r²SCAN gives PtSi₂P₂ (0 0 1) (space group C2/c) a surface energy of 0.88 J/m2.
r²SCAN predicts that LiLaLuBiO₆ (0 1 1) (space group P2₁) has a surface energy of 0.91 J/m2.